DFT results

formula, space group, functional, DOS at the Fermi level [per eV per atom]
La3Zn2Sn, P-3m1, r²SCAN, 0.86
Sc6Ru5Ag, Immm, r²SCAN, 0.55
La3Ni2Rh2As4, "P-3m1, No. 164", r²SCAN, 0.46
LaSc2Au4Al, R-3m, r²SCAN, 0.49